## Li3BiMnO6 (space group C2, No. 5)
r2SCAN+U shifted to the HSE06 gap results
long-wavelength limit of the optical refractive index n_∞: 2.14
optical dielectric constant: 4.56
refractive index at 589 nm: 2.24
long-wavelength birefringence: 0.231
refractive-index anisotropy at 589 nm: 0.272
constringence: 15

## In6WO12 (space group R-3, No. 148)
r2SCAN shifted to the HSE06 gap results
long-wavelength limit of the optical refractive index n_∞: 2.12
optical dielectric constant: 4.50
refractive index at 589 nm: 2.19
long-wavelength birefringence: 0.049
refractive-index anisotropy at 589 nm: 0.056
constringence: 21

## TlP3O9 (space group Cc, No. 9)
r2SCAN shifted to the HSE06 gap results
long-wavelength limit of the optical refractive index n_∞: 1.65
optical dielectric constant: 2.73
refractive index at 589 nm: 1.67
long-wavelength birefringence: 0.015
refractive-index anisotropy at 589 nm: 0.018
constringence: 46

## CsZn5Cl11 (space group C2/m, No. 12)
r2SCAN+rVV10 shifted to the HSE06 gap results
long-wavelength limit of the optical refractive index n_∞: 1.78
optical dielectric constant: 3.17
refractive index at 589 nm: 1.81
long-wavelength birefringence: 0.052
refractive-index anisotropy at 589 nm: 0.055
constringence: 41

## RbNiScF6 (space group Imma, No. 74)
r2SCAN+U shifted to the HSE06 gap results
long-wavelength limit of the optical refractive index n_∞: 1.45
optical dielectric constant: 2.10
refractive index at 589 nm: 1.46
long-wavelength birefringence: 0.025
refractive-index anisotropy at 589 nm: 0.027
constringence: 74

## Ba2CrHfO6 (space group I4/mmm)
r2SCAN+U shifted to the HSE06 gap results
long-wavelength limit of the optical refractive index n_∞: 2.23
optical dielectric constant: 4.96
refractive index at 589 nm: 2.37
long-wavelength birefringence: 0.154
refractive-index anisotropy at 589 nm: 0.274
photon energy at which the direct absorption coefficient reaches 1 μm⁻¹: 2.34 eV

## CsCl-type cesium auride (space group Pm-3m, No. 221)
r2SCAN shifted to the HSE06 gap + SOC results
long-wavelength limit of the optical refractive index n_∞: 2.47
optical dielectric constant: 6.12
refractive index at 589 nm: 3.08
photon energy at which the direct absorption coefficient reaches 1 μm⁻¹: 1.60 eV
calculated energy difference ΔE (absorption onset minus band gap): 0.47 eV
photon energy at which the direct absorption coefficient reaches 10 μm⁻¹: 2.22 eV

## Yb2SI2 (space group R-3m)
r2SCAN+rVV10 shifted to the HSE06 gap results
long-wavelength limit of the optical refractive index n_∞: 2.65
optical dielectric constant: 7.01
refractive index at 589 nm: 2.74
long-wavelength birefringence: 0.471
refractive-index anisotropy at 589 nm: 0.117
photon energy at which the direct absorption coefficient reaches 1 μm⁻¹: 1.92 eV